Simulation summary

Compound, Symmetry, Case, Theory, Remark, Lattice constant b [Å]
Na2PbI4, Cmmm, "Sb substituting for Pb, 1 in 4", r2SCAN, doubtful, 12.94